{"formula": "GeTe", "sg": "R-3m", "xc": "r²SCAN+rVV10", "PDOS(E_F) of germanium 4s orbitals per eV per atom of Ge": 0.019, "PDOS(E_F) of germanium 4p orbitals per eV per atom of Ge": 0.039, "PDOS(E_F) of tellurium 5s orbitals per eV per atom of Te": 0.004, "PDOS(E_F) of tellurium 5p orbitals per eV per atom of Te": 0.041}
{"formula": "MgPd9Sb2", "sg": "P4/mmm", "xc": "r2SCAN", "PDOS(E_F) of palladium 4d orbitals per eV per atom of Pd": 0.21, "PDOS(E_F) of antimony 5s orbitals per eV per atom of Sb": 0.028, "PDOS(E_F) of antimony 5p orbitals per eV per atom of Sb": 0.18}
{"formula": "MgIrPtGa", "sg": "F-43m", "xc": "r2SCAN", "PDOS(E_F) of iridium 5d orbitals per eV per atom of Ir": 0.57, "PDOS(E_F) of platinum 5d orbitals per eV per atom of Pt": 0.42, "PDOS(E_F) of gallium 4s orbitals per eV per atom of Ga": 0.029, "PDOS(E_F) of gallium 4p orbitals per eV per atom of Ga": 0.26}
{"formula": "Zr3Rh2AuZn3", "sg": "P-62m", "xc": "r2SCAN", "PDOS(E_F) of zirconium 4d orbitals per eV per atom of Zr": 1.04, "PDOS(E_F) of rhodium 4d orbitals per eV per atom of Rh": 0.36, "PDOS(E_F) of gold 5d orbitals per eV per atom of Au": 0.061, "PDOS(E_F) of zinc 3d orbitals per eV per atom of Zn": 0.010}
{"formula": "Y5Mg4Pd2", "sg": "Pbam", "xc": "r2SCAN", "PDOS(E_F) of yttrium 4d orbitals per eV per atom of Y": 1.35, "PDOS(E_F) of palladium 4d orbitals per eV per atom of Pd": 0.094}
{"formula": "TaCo2Pd", "sg": "P4/mmm", "xc": "r2SCAN", "PDOS(E_F) of tantalum 5d orbitals per eV per atom of Ta": 0.10, "PDOS(E_F) of cobalt 3d orbitals per eV per atom of Co": 0.35, "PDOS(E_F) of palladium 4d orbitals per eV per atom of Pd": 0.087}
{"formula": "ZrNb3Co8", "sg": "P3m1", "xc": "r2SCAN", "PDOS(E_F) of zirconium 4d orbitals per eV per atom of Zr": 0.69, "PDOS(E_F) of niobium 4d orbitals per eV per atom of Nb": 0.84, "PDOS(E_F) of cobalt 3d orbitals per eV per atom of Co": 0.74}
{"formula": "MgIr2Si2", "sg": "P4/nmm", "xc": "r2SCAN", "PDOS(E_F) of iridium 5d orbitals per eV per atom of Ir": 0.25, "PDOS(E_F) of silicon 3p orbitals per eV per atom of Si": 0.23}
{"formula": "Y6C2Se3S", "sg": "C2/m", "xc": "r2SCAN", "PDOS(E_F) of yttrium 4d orbitals per eV per atom of Y": 0.56, "PDOS(E_F) of carbon 2p orbitals per eV per atom of C": 0.073, "PDOS(E_F) of selenium 4p orbitals per eV per atom of Se": 0.064, "PDOS(E_F) of sulfur 3p orbitals per eV per atom of S": 0.049}
{"formula": "Pd2CuAu2", "sg": "C2/m", "xc": "r2SCAN", "PDOS(E_F) of palladium 4d orbitals per eV per atom of Pd": 0.38, "PDOS(E_F) of copper 3d orbitals per eV per atom of Cu": 0.096, "PDOS(E_F) of gold 5d orbitals per eV per atom of Au": 0.089}
{"formula": "Zr4Zn2In", "sg": "Cc", "xc": "r2SCAN", "PDOS(E_F) of zirconium 4d orbitals per eV per atom of Zr": 0.85, "PDOS(E_F) of zinc 3d orbitals per eV per atom of Zn": 0.017, "PDOS(E_F) of indium 5s orbitals per eV per atom of In": 0.026, "PDOS(E_F) of indium 5p orbitals per eV per atom of In": 0.23}
{"formula": "Bi12AlO20", "sg": "I23", "xc": "r2SCAN", "PDOS(E_F) of bismuth 6s orbitals per eV per atom of Bi": 0.16, "PDOS(E_F) of bismuth 6p orbitals per eV per atom of Bi": 0.060, "PDOS(E_F) of aluminum 3p orbitals per eV per atom of Al": 0.017, "PDOS(E_F) of oxygen 2p orbitals per eV per atom of O": 0.49}
{"formula": "Y8CuAl2", "sg": "C2/m", "xc": "r2SCAN", "PDOS(E_F) of yttrium 4d orbitals per eV per atom of Y": 0.93, "PDOS(E_F) of copper 3d orbitals per eV per atom of Cu": 0.14, "PDOS(E_F) of aluminum 3p orbitals per eV per atom of Al": 0.32}
{"formula": "TiNbRu2", "sg": "Fm-3m", "xc": "r2SCAN", "PDOS(E_F) of titanium 3d orbitals per eV per atom of Ti": 0.95, "PDOS(E_F) of niobium 4d orbitals per eV per atom of Nb": 0.84, "PDOS(E_F) of ruthenium 4d orbitals per eV per atom of Ru": 0.71}
{"formula": "Zr2ZnIn5", "sg": "Pbam", "xc": "r2SCAN", "PDOS(E_F) of zirconium 4d orbitals per eV per atom of Zr": 0.53, "PDOS(E_F) of zinc 3d orbitals per eV per atom of Zn": 0.007, "PDOS(E_F) of indium 5s orbitals per eV per atom of In": 0.096, "PDOS(E_F) of indium 5p orbitals per eV per atom of In": 0.17}
{"formula": "CoPd2", "sg": "Pnma", "xc": "r2SCAN", "PDOS(E_F) of cobalt 3d orbitals per eV per atom of Co": 0.73, "PDOS(E_F) of palladium 4d orbitals per eV per atom of Pd": 0.37}
{"formula": "Fe5Co2", "sg": "C2/m", "xc": "r2SCAN", "PDOS(E_F) of iron 3d orbitals per eV per atom of Fe": 0.33, "PDOS(E_F) of cobalt 3d orbitals per eV per atom of Co": 0.25}
{"formula": "BiFe2OsO8", "sg": "Cmmm", "xc": "r²SCAN+U", "PDOS(E_F) of bismuth 6s orbitals per eV per atom of Bi": 0.010, "PDOS(E_F) of bismuth 6p orbitals per eV per atom of Bi": 0.004, "PDOS(E_F) of iron 3d orbitals per eV per atom of Fe": 0.13, "PDOS(E_F) of osmium 5d orbitals per eV per atom of Os": 0.71, "PDOS(E_F) of oxygen 2p orbitals per eV per atom of O": 0.085}
{"formula": "Pd9Al2Te", "sg": "P4/mmm", "xc": "r2SCAN", "PDOS(E_F) of palladium 4d orbitals per eV per atom of Pd": 0.69, "PDOS(E_F) of aluminum 3p orbitals per eV per atom of Al": 0.087, "PDOS(E_F) of tellurium 5s orbitals per eV per atom of Te": 0.045, "PDOS(E_F) of tellurium 5p orbitals per eV per atom of Te": 0.67}
{"formula": "TiCu3Zn", "sg": "Cmcm", "xc": "r2SCAN", "PDOS(E_F) of titanium 3d orbitals per eV per atom of Ti": 0.80, "PDOS(E_F) of copper 3d orbitals per eV per atom of Cu": 0.066, "PDOS(E_F) of zinc 3d orbitals per eV per atom of Zn": 0.008}
{"formula": "Ba2AgGa2", "sg": "C2/m", "xc": "r2SCAN", "PDOS(E_F) of barium 5d orbitals per eV per atom of Ba": 0.52, "PDOS(E_F) of silver 4d orbitals per eV per atom of Ag": 0.048, "PDOS(E_F) of gallium 4s orbitals per eV per atom of Ga": 0.023, "PDOS(E_F) of gallium 4p orbitals per eV per atom of Ga": 0.71}
{"formula": "Mn2TiSb", "sg": "Fm-3m", "xc": "r2SCAN", "PDOS(E_F) of manganese 3d orbitals per eV per atom of Mn": 0.28, "PDOS(E_F) of titanium 3d orbitals per eV per atom of Ti": 0.29, "PDOS(E_F) of antimony 5s orbitals per eV per atom of Sb": 0.021, "PDOS(E_F) of antimony 5p orbitals per eV per atom of Sb": 0.059}
{"formula": "Sr2Pd3Bi4", "sg": "Fmmm", "xc": "r²SCAN+rVV10", "PDOS(E_F) of strontium 4d orbitals per eV per atom of Sr": 0.39, "PDOS(E_F) of palladium 4d orbitals per eV per atom of Pd": 0.23, "PDOS(E_F) of bismuth 6s orbitals per eV per atom of Bi": 0.029, "PDOS(E_F) of bismuth 6p orbitals per eV per atom of Bi": 0.56}
{"formula": "Ba2InGa", "sg": "P4/mmm", "xc": "r2SCAN", "PDOS(E_F) of barium 5d orbitals per eV per atom of Ba": 0.054, "PDOS(E_F) of indium 5s orbitals per eV per atom of In": 0.006, "PDOS(E_F) of indium 5p orbitals per eV per atom of In": 0.052, "PDOS(E_F) of gallium 4s orbitals per eV per atom of Ga": 0.004, "PDOS(E_F) of gallium 4p orbitals per eV per atom of Ga": 0.083}
{"formula": "Sc2RhGa3", "sg": "P6_3/mmc", "xc": "r2SCAN", "PDOS(E_F) of scandium 3d orbitals per eV per atom of Sc": 0.42, "PDOS(E_F) of rhodium 4d orbitals per eV per atom of Rh": 0.25, "PDOS(E_F) of gallium 4s orbitals per eV per atom of Ga": 0.011, "PDOS(E_F) of gallium 4p orbitals per eV per atom of Ga": 0.085}
{"formula": "CaAg2SnSe4", "sg": "Imma", "xc": "r2SCAN", "PDOS(E_F) of silver 4d orbitals per eV per atom of Ag": 0.31, "PDOS(E_F) of calcium 3d orbitals per eV per atom of Ca": 0.13, "PDOS(E_F) of tin 5s orbitals per eV per atom of Sn": 0.11, "PDOS(E_F) of tin 5p orbitals per eV per atom of Sn": 0.028, "PDOS(E_F) of selenium 4p orbitals per eV per atom of Se": 0.55}
{"formula": "Rh2CuGe", "sg": "P4/mmm", "xc": "r2SCAN", "PDOS(E_F) of rhodium 4d orbitals per eV per atom of Rh": 0.80, "PDOS(E_F) of copper 3d orbitals per eV per atom of Cu": 0.43, "PDOS(E_F) of germanium 4s orbitals per eV per atom of Ge": 0.021, "PDOS(E_F) of germanium 4p orbitals per eV per atom of Ge": 0.092}
{"formula": "Ti2Ru3Si", "sg": "Cmmm", "xc": "r2SCAN", "PDOS(E_F) of titanium 3d orbitals per eV per atom of Ti": 0.25, "PDOS(E_F) of ruthenium 4d orbitals per eV per atom of Ru": 0.054, "PDOS(E_F) of silicon 3p orbitals per eV per atom of Si": 0.018}
{"formula": "La2Ga6Al", "sg": "P-3m1", "xc": "r2SCAN", "PDOS(E_F) of lanthanum 5d orbitals per eV per atom of La": 0.34, "PDOS(E_F) of lanthanum 4f orbitals per eV per atom of La": 0.087, "PDOS(E_F) of gallium 4s orbitals per eV per atom of Ga": 0.047, "PDOS(E_F) of gallium 4p orbitals per eV per atom of Ga": 0.18, "PDOS(E_F) of aluminum 3p orbitals per eV per atom of Al": 0.097}
{"formula": "Sc2MnSi2", "sg": "C2/m", "xc": "r2SCAN", "PDOS(E_F) of scandium 3d orbitals per eV per atom of Sc": 0.45, "PDOS(E_F) of manganese 3d orbitals per eV per atom of Mn": 0.32, "PDOS(E_F) of silicon 3p orbitals per eV per atom of Si": 0.084}
{"formula": "ThFe2Al10", "sg": "Cmcm", "xc": "r2SCAN", "PDOS(E_F) of thorium 6d orbitals per eV per atom of Th": 0.30, "PDOS(E_F) of thorium 5f orbitals per eV per atom of Th": 0.15, "PDOS(E_F) of iron 3d orbitals per eV per atom of Fe": 0.46, "PDOS(E_F) of aluminum 3p orbitals per eV per atom of Al": 0.097}
{"formula": "TbRu2CP", "sg": "Cmcm", "xc": "r2SCAN", "PDOS(E_F) of terbium 5d orbitals per eV per atom of Tb": 0.25, "PDOS(E_F) of ruthenium 4d orbitals per eV per atom of Ru": 0.47, "PDOS(E_F) of carbon 2p orbitals per eV per atom of C": 0.11, "PDOS(E_F) of phosphorus 3p orbitals per eV per atom of P": 0.089}